Simulation summary

## VMoGe4 (vanadium molybdenum germanide) (Cmme)
HSE results
unit-cell volume: 349.6 Å³
number of formula units Z: 4